First-principles data

## Fe3NNi (Pm-3m, no. 221)
r2SCAN results
modulus of rigidity (G): 58 GPa
Young's modulus (Y): 158 GPa

## OP4Y5 (I4, no. 79)
r2SCAN results
modulus of rigidity (G): 58.6 GPa
Young's modulus (Y): 143 GPa
Poisson's coefficient ν: 0.22
mass density: 4.53 g cm⁻³
bulk modulus: 83.9 GPa
A^U: 0.31

## CsZn4Ga5Te3Se9 (P1)
r2SCAN+rVV10 results
modulus of rigidity (G): 23 GPa
Young's modulus (Y): 57 GPa

## CaInF5 (C2/c)
r2SCAN results
modulus of rigidity (G): 23 GPa
Young's modulus (Y): 65 GPa

## Sc3Zr3In (P63/m)
r2SCAN results
modulus of rigidity (G): 30.2 GPa
Young's modulus (Y): 79.9 GPa
Poisson's coefficient ν: 0.32
mass density: 5.28 g cm⁻³
bulk modulus: 74.3 GPa
A^U: 0.16

## CuGa5Zr (P4/mmm, no. 123)
r2SCAN results
modulus of rigidity (G): 33.9 GPa
Young's modulus (Y): 91.3 GPa
Poisson's coefficient ν: 0.35
mass density: 7.15 g cm⁻³
bulk modulus: 97.7 GPa
A^U: 0.44

## PdPt2Se6 (P-31m, no. 162)
r2SCAN+rVV10 results
modulus of rigidity (G): 33.2 GPa
Young's modulus (Y): 83.5 GPa
Poisson's coefficient ν: 0.26
mass density: 8.77 g cm⁻³
bulk modulus: 41.1 GPa
A^U: 3.6

## NbTi2Zn (I4/mmm, no. 139)
r2SCAN results
modulus of rigidity (G): 51.6 GPa
Young's modulus (Y): 136 GPa
Poisson's coefficient ν: 0.32
mass density: 6.42 g cm⁻³
bulk modulus: 125 GPa
A^U: 1.8

## CaPbS2 (I41/amd)
r2SCAN+rVV10 results
modulus of rigidity (G): 35 GPa
Young's modulus (Y): 89 GPa

## GaSe (P-6m2)
r2SCAN+rVV10 results
modulus of rigidity (G): 20 GPa
Young's modulus (Y): 49 GPa

## CaLiN (Pnma, no. 62)
r2SCAN results
modulus of rigidity (G): 43 GPa
Young's modulus (Y): 109 GPa

## Lu2TiO5 (Pnma)
r2SCAN results
modulus of rigidity (G): 75.3 GPa
Young's modulus (Y): 195 GPa
Poisson's coefficient ν: 0.29
mass density: 7.76 g cm⁻³
bulk modulus: 156 GPa
A^U: 0.26

## hexagonal Laves phase Be2V
r2SCAN results
modulus of rigidity (G): 135 GPa
Young's modulus (Y): 314 GPa
Poisson's coefficient ν: 0.16
mass density: 3.94 g cm⁻³
bulk modulus: 154 GPa
A^U: 0.02
experimental value: density 3.8 g/cm³ (specific gravity)

## La6PdZn5 (Cmmm)
r2SCAN results
modulus of rigidity (G): 23.1 GPa
Young's modulus (Y): 60.5 GPa
Poisson's coefficient ν: 0.31
mass density: 6.70 g cm⁻³
bulk modulus: 53.2 GPa
A^U: 0.27

## Tm4Ni13C4 (Cmmm)
r2SCAN results
modulus of rigidity (G): 74.1 GPa
Young's modulus (Y): 195 GPa
Poisson's coefficient ν: 0.32
mass density: 9.50 g cm⁻³
bulk modulus: 178 GPa
A^U: 0.20

## ZrPt5Al (P4/mmm)
r2SCAN results
modulus of rigidity (G): 92.9 GPa
Young's modulus (Y): 243 GPa
Poisson's coefficient ν: 0.31
mass density: 16 g cm⁻³
bulk modulus: 211 GPa
A^U: 0.23